Crystal & Space group & Method & Result \\
\hline
tetragonal CuAsN2 & I-42d & PBEsol+D3 & volume of the unit cell 178.0 Å³; number of atoms in the cell 16 \\
TaAlB & Cmcm & HSE06 & unit-cell volume 149.2 Å³; number of formula units Z 4 \\
Ge9Si & R3m & PBE & unit cell volume (hexagonal axes) 703.1 Å³; number of formula units Z 3 \\
trigonal Pu2CrBa3O9 & P3m1 & r²SCAN+U & unit-cell volume (Z = 1) 227.8 Å³ \\
orthorhombic PbCsBr3 & Pnma & MACE-MPA-0 (machine-learned potential) & volume of the conventional unit cell 816.3 Å³; number of atoms in the cell 20; volume per atom 40.81 Å³ \\
tetragonal SnPdBaSi2 & I4mm & PBEsol & unit cell volume (10 atoms) 217.7 Å³ \\
orthorhombic Nb4Ti & Fmmm & PET-MAD-S 1.6 (machine-learned potential) & conventional cell volume 360.2 Å³; number of formula units Z 4 \\
Cd3SeTe2 & I-4m2 & r²SCAN+D3(BJ)-ATM & unit cell volume 390.7 Å³; number of atoms in the cell 12 \\
cubic Ir4ZrHf & F-43m & HSE12s & unit-cell volume (24 atoms) 394.3 Å³ \\
post-perovskite Fe2O3 & Cmcm & r²SCAN+U & unit-cell volume (Z = 4) 191.2 Å³ \\
trigonal Al2BN2As & P3m1 & r²SCAN-L & conventional cell volume (Z = 2) 148.5 Å³ \\
trigonal AgYSe2 & P-3m1 & MACE-MPA-0 (machine-learned potential) & conventional cell volume (4 atoms) 97.88 Å³; volume per atom 24.47 Å³ \\